Simulation summary

Q: What does r2SCAN with HSE06 band edges give for a vacancy on the aluminum sublattice in Rh2O3(II)-type Al2O3 (in the growth that favours it most)?
A: The ΔH_f (E_F = E_VBM + E_g/2) is 1.32 eV.

Task: estimate the HSE06 + SOC result for AgP15 [P-1].
Answer: thermopower of the undoped material at 900 K assuming DOS-proportional scattering -67 μV/K

Task: estimate the r2SCAN meta-GGA result for Y2(SeO3)3 [#2].
Answer: hole mass 19° off the (010) normal 2.1 m_0, effective hole mass along a direction 16° from the a axis 5.7 m_0 and hole eff. mass (12° from ab-plane normal) 9.5 m_0

Task: estimate the r2SCAN meta-GGA result for Gd3SbO3 [#12].
Answer: calculated energy gap 0.79 eV

Task: estimate the MACE-MPA-0 (machine-learned potential) result for CoPtCu [#44].
Answer: frequency of the lowest Γ-point optical mode (negative values denote imaginary frequencies) 115.5 cm-1

Q: What does r2SCAN meta-GGA give for Y2Pt6B [#164]?
A: The ω_p is 3.47 eV, the Fermi-surface rms average of v_F is 6.82 ×10⁵ m/s, the ρλ is 29.4 ×10⁻¹⁶ Ω m², the ħω_p,min is 2.53 eV, the largest principal plasma frequency is 4.83 eV and the ρ_0λ along the best axis is 15.6 ×10⁻¹⁶ Ω m².

Task: estimate the HSE06 hybrid DFT result for ordered CdSn0.5Ge0.5P2 (001) [#82] (terminated by half a layer of P over CdSn, from the bulk band edges).
Answer: surface IP 5.60 eV

Task: estimate the r2SCAN meta-GGA result for KAsF6 [#148].
Answer: r2SCAN electronic dielectric constant 1.97

Task: estimate the r2SCAN meta-GGA result for Sc2MgInN [#123].
Answer: real relative permittivity (n² − k²) at 633 nm 9.3 and imaginary relative permittivity (2nk) at 633 nm 15

Task: estimate the r2SCAN meta-GGA result for Sc2IrAg [#225].
Answer: Fermi-level DOS projected onto Sc 3d orbitals (per eV per Sc atom) 0.56, Fermi-level DOS projected onto Ir 5d orbitals (per eV per Ir atom) 0.25 and Fermi-level DOS projected onto Ag 4d orbitals (per eV per Ag atom) 0.076

Task: estimate the r2SCAN meta-GGA result for D019 WCo3 [#194].
Answer: 450 nm reflectance 66 %, 550 nm reflectance 63 %, 633 nm reflectance 63 % and 650 nm reflectance 63 %

Q: What does DFT (PBEsol) give for Rb3AlH6 [#225]?
A: The frequency of the lowest Γ-point optical mode (negative values denote imaginary frequencies) is -167.7 cm-1, the one-third of the trace of the high-frequency dielectric tensor is 3.302, the directionally averaged long-wavelength refractive index is 1.817 and the birefringence Δn (n_e − n_o) is 0.000.